Calculated properties

Q: What does r2SCAN+rVV10 give for Rb2KTlCl4 (P2/m)?
A: The electrons per atom (filled shells, Rb 4p) is 6.0, the band centre from the valence band top (filled shells, Rb 4p) is -9.14 eV, the electrons per atom (filled shells, K 3p) is 6.0, the band centre from the valence band top (filled shells, K 3p) is -11.81 eV, the electrons per atom (filled shells, Tl 6s) is 1.9 and the band centre from the valence band top (filled shells, Tl 6s) is -2.90 eV.

Task: estimate the r2SCAN+rVV10 result for SrLaCuSe3 (No. 62).
Answer: electrons per atom (filled shells, La 5d) 1.8, electrons per atom (filled shells, La 4f) 0.2, band centre from the valence band top (filled shells, La 4f) -1.73 eV, electrons per atom (filled shells, Cu 3d) 9.7, band centre from the valence band top (filled shells, Cu 3d) -1.87 eV and electrons per atom (filled shells, Se 4p) 4.9

Task: estimate the r2SCAN meta-GGA result for MgRuRhSn (No. 216).
Answer: electrons per atom (filled shells, Ru 4d) 7.8, band centre from the Fermi level (filled shells, Ru 4d) -1.73 eV, electrons per atom (filled shells, Rh 4d) 8.6, band centre from the Fermi level (filled shells, Rh 4d) -2.35 eV, electrons per atom (filled shells, Sn 5s) 1.3 and band centre from the Fermi level (filled shells, Sn 5s) -8.34 eV

Q: What does r2SCAN meta-GGA give for La2Ni4RhSi3 (No. 115)?
A: The electrons per atom (filled shells, La 5d) is 2.3, the band centre from the Fermi level (filled shells, La 5d) is -2.87 eV, the electrons per atom (filled shells, La 4f) is 0.2, the band centre from the Fermi level (filled shells, La 4f) is -1.98 eV, the electrons per atom (filled shells, Ni 3d) is 8.8 and the band centre from the Fermi level (filled shells, Ni 3d) is -2.14 eV.

Task: estimate the r2SCAN+rVV10 result for C13H15NO3 (No. 9).
Answer: electrons per atom (filled shells, C 2p) 2.7, band centre from the valence band top (filled shells, C 2p) -5.00 eV, electrons per atom (filled shells, H 1s) 0.7, band centre from the valence band top (filled shells, H 1s) -5.29 eV, electrons per atom (filled shells, O 2p) 4.5 and band centre from the valence band top (filled shells, O 2p) -3.78 eV

Q: What does r2SCAN meta-GGA give for Ba2MgIn6 (No. 164)?
A: The electrons per atom (filled shells, Ba 5p) is 5.9, the band centre from the Fermi level (filled shells, Ba 5p) is -13.79 eV, the electrons per atom (filled shells, In 5s) is 1.3, the band centre from the Fermi level (filled shells, In 5s) is -5.03 eV, the electrons per atom (filled shells, In 5p) is 2.3 and the band centre from the Fermi level (filled shells, In 5p) is -2.30 eV.

Q: What does r2SCAN meta-GGA give for ordered Sc2Hf0.5Zr0.5 (No. 15)?
A: The electrons per atom (filled shells, Sc 3d) is 1.8, the band centre from the Fermi level (filled shells, Sc 3d) is -0.92 eV, the electrons per atom (filled shells, Hf 5d) is 3.1, the band centre from the Fermi level (filled shells, Hf 5d) is -1.25 eV, the electrons per atom (filled shells, Zr 4d) is 3.2 and the band centre from the Fermi level (filled shells, Zr 4d) is -1.26 eV.

Q: What does r2SCAN meta-GGA give for La2RhPtGe4 (No. 38)?
A: The electrons per atom (filled shells, La 5d) is 2.1, the band centre from the Fermi level (filled shells, La 5d) is -2.52 eV, the electrons per atom (filled shells, La 4f) is 0.2, the band centre from the Fermi level (filled shells, La 4f) is -1.79 eV, the electrons per atom (filled shells, Rh 4d) is 8.3 and the band centre from the Fermi level (filled shells, Rh 4d) is -2.79 eV.

Task: estimate the r2SCAN meta-GGA result for YbTl3 (Pm-3m).
Answer: electrons per atom (filled shells, Yb 5d) 1.8, band centre from the Fermi level (filled shells, Yb 5d) -3.58 eV, electrons per atom (filled shells, Yb 4f) 13.8, band centre from the Fermi level (filled shells, Yb 4f) -0.45 eV, electrons per atom (filled shells, Tl 6s) 1.3 and band centre from the Fermi level (filled shells, Tl 6s) -6.26 eV

Task: estimate the r2SCAN meta-GGA result for La2Mg6In3 (No. 189).
Answer: electrons per atom (filled shells, In 5p) 3.2 and band centre from the Fermi level (filled shells, In 5p) -1.63 eV

Q: What does r2SCAN meta-GGA give for MgCoNi14 (No. 38)?
A: The electrons per atom (filled shells, Co 3d) is 7.8, the band centre from the Fermi level (filled shells, Co 3d) is -2.72 eV, the electrons per atom (filled shells, Ni 3d) is 8.8 and the band centre from the Fermi level (filled shells, Ni 3d) is -2.28 eV.

Q: What does r2SCAN+U give for Mg2V3O8 (No. 186)?
A: The electrons per atom (filled shells, V 3d) is 2.9, the band centre from the valence band top (filled shells, V 3d) is -3.68 eV, the electrons per atom (filled shells, O 2p) is 5.0 and the band centre from the valence band top (filled shells, O 2p) is -3.80 eV.

Task: estimate the r2SCAN+U result for (VO)3(AsO4)2·2H2O (No. 2).
Answer: electrons per atom (filled shells, As 4p) 1.1, band centre from the valence band top (filled shells, As 4p) -6.22 eV, electrons per atom (filled shells, O 2p) 4.9 and band centre from the valence band top (filled shells, O 2p) -4.07 eV

Q: What does r2SCAN+rVV10 give for C10H12Ag2N2O6S8 (No. 14)?
A: The electrons per atom (filled shells, Ag 4d) is 9.9, the band centre from the valence band top (filled shells, Ag 4d) is -2.78 eV, the electrons per atom (filled shells, C 2p) is 2.8, the band centre from the valence band top (filled shells, C 2p) is -6.19 eV, the electrons per atom (filled shells, O 2p) is 4.5 and the band centre from the valence band top (filled shells, O 2p) is -4.86 eV.

Q: What does r2SCAN meta-GGA give for FeCo5Ni12 (Cmmm)?
A: The electrons per atom (filled shells, Fe 3d) is 6.6, the band centre from the Fermi level (filled shells, Fe 3d) is -3.42 eV, the electrons per atom (filled shells, Co 3d) is 7.7, the band centre from the Fermi level (filled shells, Co 3d) is -2.96 eV, the electrons per atom (filled shells, Ni 3d) is 8.8 and the band centre from the Fermi level (filled shells, Ni 3d) is -2.34 eV.

Task: estimate the r2SCAN meta-GGA result for Ac3Re2O10 (No. 12).
Answer: electrons per atom (filled shells, Ac 6d) 1.0, band centre from the valence band top (filled shells, Ac 6d) -4.45 eV, electrons per atom (filled shells, Ac 5f) 0.4, band centre from the valence band top (filled shells, Ac 5f) -3.86 eV, electrons per atom (filled shells, Re 5d) 4.2 and band centre from the valence band top (filled shells, Re 5d) -5.62 eV